We ran r²SCAN on cubic AlIrTi2 [F-43m] and found that its log moment slope with log volume is 0.57 and its hydrostatic bulk modulus is 179 GPa. We ran MS1 on monoclinic AlGaNSb(010) surface [Cc] (11.2 Å film) and found that its surface ionization energy is 4.56 eV. We ran r²SCAN on ZrNi4Ge2 [P42/mnm] and found that its bulk modulus is 185 GPa. We ran r²SCAN on monoclinic Sc6ON5 [C2/m] and found that its volume is 11.3 Å³ per atom.